Simulation summary

crystal & space group & theory & result \\
\hline
RhIr & I4$_{1}$/amd & DFT-r2SCAN & NN Rh–Ir separation 2.70 Å \\
Cs$_{2}$HgI$_{2}$Br$_{2}$ & P2$_{1}$/m & r²SCAN+rVV10 & NN Hg–Br separation 2.70 Å; NN Hg–I separation 2.75 Å; NN Cs–Br separation 3.61 Å \\
Co$_{3}$Sn$_{5}$Ge & C2/m & DFT-r2SCAN & NN Co–Ge separation 2.30 Å; NN Co–Sn separation 2.45 Å \\
Na$_{2}$TbPuTe$_{4}$ & P2/m & r²SCAN+rVV10 & NN Tb–Te separation 3.09 Å; NN Pu–Te separation 3.13 Å; NN Na–Te separation 3.20 Å \\
SrYAgSe3 & Cmcm & r²SCAN+rVV10 & NN Ag–Se separation 2.60 Å; NN Y–Se separation 2.91 Å; NN Sr–Se separation 3.08 Å \\
VMoNi & P4/nmm & DFT-r2SCAN & NN V–Ni separation 2.47 Å; first-neighbor distance r(Mo–Mo) 2.67 Å \\
Hf5Sn4 & P63/mcm & DFT-r2SCAN & NN Hf–Sn separation 2.86 Å; first-neighbor distance r(Hf–Hf) 2.94 Å \\
Zr2MnRh & P4/mmm & DFT-r2SCAN & NN Zr–Rh separation 2.84 Å; NN Zr–Mn separation 2.87 Å \\
ZrTi$_{4}$Ga$_{2}$ & Cmmm & DFT-r2SCAN & first-neighbor distance r(Ga–Ga) 2.38 Å; NN Ti–Ga separation 2.68 Å; NN Zr–Ga separation 2.97 Å \\
Mg$_{6}$Pt$_{5}$ & Cmmm & DFT-r2SCAN & NN Mg–Pt separation 2.70 Å \\
NaNiCo$_{2}$F$_{8}$ & Cmmm & r²SCAN+U & NN Co–F separation 1.91 Å; NN Ni–F separation 1.99 Å; NN Na–F separation 2.18 Å \\
SrZnAl & P$\bar{6}$m2 & DFT-r2SCAN & NN Zn–Al separation 2.67 Å; NN Sr–Zn separation 3.39 Å \\
CaLa3Au2 & Pmc21 & DFT-r2SCAN & NN La–Au separation 3.04 Å; NN Ca–Au separation 3.08 Å \\
PdV$_{3}$O$_{9}$ & C2/c & DFT-r2SCAN & NN V–O separation 1.63 Å; NN Pd–O separation 1.99 Å \\
Ti3NTe & Cmcm & DFT-r2SCAN & NN Ti–N separation 2.05 Å; NN Ti–Te separation 2.80 Å \\
Sr$_{2}$PdCu$_{4}$Si$_{3}$ & P$\bar{4}$m2 & DFT-r2SCAN & NN Cu–Si separation 2.42 Å; NN Pd–Cu separation 2.51 Å; NN Sr–Cu separation 3.16 Å \\